At the r2SCAN level, La₂Pt₄ZnAl₃ (P-4m2) shows a reflectance (450 nm) of 46 %, a reflectance (550 nm) of 51 %, a reflectance (633 nm) of 59 % and a reflectance (650 nm) of 60 %. According to r2SCAN, Zr₂IrIn (P4/mmm) has a reflectance (450 nm) of 50 %, a reflectance (550 nm) of 51 %, a reflectance (633 nm) of 52 % and a reflectance (650 nm) of 53 %. According to r2SCAN, V₄AlC₂S (P-6m2) has a reflectance (450 nm) of 49 %, a reflectance (550 nm) of 49 %, a reflectance (633 nm) of 48 % and a reflectance (650 nm) of 48 %. At the r2SCAN level, ScMnGa₂ (Cmcm) shows a reflectance (450 nm) of 48 %, a reflectance (550 nm) of 55 %, a reflectance (633 nm) of 57 % and a reflectance (650 nm) of 57 %. At the r2SCAN level, ScPdAgIn (F-43m) shows a reflectance (450 nm) of 32 %, a reflectance (550 nm) of 39 %, a reflectance (633 nm) of 55 % and a reflectance (650 nm) of 59 %. At the r2SCAN level, Sr₄Pd₂Al₃ (C2/m) shows a reflectance (450 nm) of 45 %, a reflectance (550 nm) of 55 %, a reflectance (633 nm) of 64 % and a reflectance (650 nm) of 65 %. According to r2SCAN, Pd₃CuTe (P2₁/m) has a reflectance (450 nm) of 50 %, a reflectance (550 nm) of 53 %, a reflectance (633 nm) of 57 % and a reflectance (650 nm) of 58 %. At the r2SCAN level, CoPd₂ (I4/mmm) shows a reflectance (450 nm) of 62 %, a reflectance (550 nm) of 67 %, a reflectance (633 nm) of 68 % and a reflectance (650 nm) of 69 %. At the r2SCAN level, CaRu₂C₂ (I4/mmm) shows a reflectance (450 nm) of 35 %, a reflectance (550 nm) of 41 %, a reflectance (633 nm) of 34 % and a reflectance (650 nm) of 33 %. At the r2SCAN+rVV10 level, AgSn₂SeS₃ (R-3m) shows a reflectance (450 nm) of 28 %, a reflectance (550 nm) of 28 %, a reflectance (633 nm) of 29 % and a reflectance (650 nm) of 29 %. At the r2SCAN level, orthorhombic ZrRuP shows a reflectance (450 nm) of 49 %, a reflectance (550 nm) of 49 %, a reflectance (633 nm) of 56 % and a reflectance (650 nm) of 55 %. At the r2SCAN level, LaIrC₂ (Amm2) shows a reflectance (450 nm) of 40 %, a reflectance (550 nm) of 43 %, a reflectance (633 nm) of 47 % and a reflectance (650 nm) of 47 %. At the r2SCAN level, Rh4Zn2GaGe (P4/mmm) shows a reflectance (450 nm) of 50 %, a reflectance (550 nm) of 49 %, a reflectance (633 nm) of 49 % and a reflectance (650 nm) of 49 %. According to r2SCAN, Mg₂TiRh₅B₂ (P4/mbm) has a reflectance (450 nm) of 51 %, a reflectance (550 nm) of 48 %, a reflectance (633 nm) of 46 % and a reflectance (650 nm) of 46 %. According to r2SCAN, Nb₈Ga (Fmmm) has a reflectance (450 nm) of 54 %, a reflectance (550 nm) of 61 %, a reflectance (633 nm) of 67 % and a reflectance (650 nm) of 68 %. According to r2SCAN, Ag₅AuZn₆ (Cmmm) has a reflectance (450 nm) of 57 %, a reflectance (550 nm) of 62 %, a reflectance (633 nm) of 81 % and a reflectance (650 nm) of 86 %. According to r2SCAN, ScZrIrCu (F-43m) has a reflectance (450 nm) of 31 %, a reflectance (550 nm) of 43 %, a reflectance (633 nm) of 46 % and a reflectance (650 nm) of 48 %. According to r2SCAN+rVV10, Sr₄Bi₂Sb (I-42d) has a reflectance (450 nm) of 38 %, a reflectance (550 nm) of 34 %, a reflectance (633 nm) of 25 % and a reflectance (650 nm) of 23 %. At the r2SCAN level, YAgAs₂ (Pnma) shows a reflectance (450 nm) of 48 %, a reflectance (550 nm) of 51 %, a reflectance (633 nm) of 49 % and a reflectance (650 nm) of 49 %. According to r2SCAN, Sc₂ZnB₂ (Cmmm) has a reflectance (450 nm) of 42 %, a reflectance (550 nm) of 39 %, a reflectance (633 nm) of 32 % and a reflectance (650 nm) of 32 %. According to r2SCAN, Ti2Nb2GaC3 (P63/mmc) has a reflectance (450 nm) of 46 %, a reflectance (550 nm) of 61 %, a reflectance (633 nm) of 60 % and a reflectance (650 nm) of 59 %. At the r2SCAN level, Ag₂CuSiSe₄ (I-4) shows a reflectance (450 nm) of 24 %, a reflectance (550 nm) of 17 %, a reflectance (633 nm) of 13 % and a reflectance (650 nm) of 12 %. According to r2SCAN, YTi₄Rh₅ (P4/mmm) has a reflectance (450 nm) of 48 %, a reflectance (550 nm) of 44 %, a reflectance (633 nm) of 47 % and a reflectance (650 nm) of 48 %. At the r2SCAN level, Ti₂Ta₃B₆ (Cmmm) shows a reflectance (450 nm) of 45 %, a reflectance (550 nm) of 49 %, a reflectance (633 nm) of 51 % and a reflectance (650 nm) of 52 %. According to r2SCAN, SrPt4Zn8 (I4/mmm) has a reflectance (450 nm) of 51 %, a reflectance (550 nm) of 65 %, a reflectance (633 nm) of 72 % and a reflectance (650 nm) of 73 %. At the r2SCAN level, Ca₅Ag₅Zn₂ (C2/m) shows a reflectance (450 nm) of 67 %, a reflectance (550 nm) of 71 %, a reflectance (633 nm) of 74 % and a reflectance (650 nm) of 73 %. According to r2SCAN, MgPd2Au6 (P42/mnm) has a reflectance (450 nm) of 49 %, a reflectance (550 nm) of 57 %, a reflectance (633 nm) of 62 % and a reflectance (650 nm) of 63 %. According to r2SCAN, LaPt₂GaAl (P4/nmm) has a reflectance (450 nm) of 46 %, a reflectance (550 nm) of 51 %, a reflectance (633 nm) of 56 % and a reflectance (650 nm) of 57 %. At the r2SCAN level, LaMg9Ni3 (C2/m) shows a reflectance (450 nm) of 62 %, a reflectance (550 nm) of 66 %, a reflectance (633 nm) of 62 % and a reflectance (650 nm) of 62 %. According to r2SCAN, RhIrPt₆ (P4/mmm) has a reflectance (450 nm) of 74 %, a reflectance (550 nm) of 77 %, a reflectance (633 nm) of 79 % and a reflectance (650 nm) of 80 %. According to r2SCAN, Rb₂K₂Hg₂O (C2/m) has a reflectance (450 nm) of 23 %, a reflectance (550 nm) of 25 %, a reflectance (633 nm) of 30 % and a reflectance (650 nm) of 31 %. According to r2SCAN, Y6PdAs2Se3 (C2/m) has a reflectance (450 nm) of 26 %, a reflectance (550 nm) of 23 %, a reflectance (633 nm) of 23 % and a reflectance (650 nm) of 25 %.